Crystal; Space group; Case; Theory; Cubic-to-harmonic force ratio in percent at classical thermal displacements; Four-phonon percentage of the total scattering rate of heat-carrying phonons; Percentage contribution of tunneling to thermal conductivity
tetragonal Hf2FePtBi2; I-42d, #122; at 600 K; r2SCAN; 18; 6; 7
monoclinic Cs2NaMnF6; C2/m, #12; at 300 K; r2SCAN+U; 24; 12; 23
m-lanthanum niobate; -; at 300 K; r2SCAN; 15; 21; 16
tetragonal PtGaTaO6; P42nm, #102; at 300 K; r2SCAN; 14; 4; 3
chalcopyrite cadmium germanium phosphide; -; at 600 K; r2SCAN; 24; 21; 2
monoclinic MoAl4; Cm, #8; at 300 K; r2SCAN; 14; 5; 9
tetragonal Li4SrN2; I41/amd, #141; at 600 K; r2SCAN; 25; 13; 18
monoclinic LuTiO3Cl; C2/m, #12; at 600 K; r2SCAN; 20; 12; 26